| Compound | Space group | System | Functional | Result |
|---|---|---|---|---|
| As1 B2 P1 | P-4m2, #115 | +0.75% biaxial strain in the (100) plane | r2SCAN meta-GGA | lowest zone-center optical phonon frequency (negative if imaginary) 260.3 cm-1 |
| Pt(111)/zircon-type ZrSiO4(101) | - | - | r²SCAN+rVV10 with HSE06 band edges | electron barrier height 4.11 eV |
| Al6 Co1 Ni5 | Cmmm, #65 | - | r2SCAN meta-GGA | main component V_zz of the EFG tensor at Co 0.71 ×10²¹ V/m²; quadrupole asymmetry parameter for cobalt 0.10; magnitude of the Co quadrupole coupling constant 7.23 MHz; highest Co NQR frequency 1.55 MHz |
| trititanium aluminide (Ti3Al) | P63/mmc, #194 | (10-11) face, terminated by TiAl over 2 Ti | r2SCAN meta-GGA | displacement of surface titanium atoms away from the middle of the slab -0.14 Å; displacement of surface aluminum atoms away from the middle of the slab -0.08 Å |